{"compound": "monoclinic Fe2OsBr8", "space_group": "#12", "method": "HSE", "calculated least direct gap [eV]": 1.49}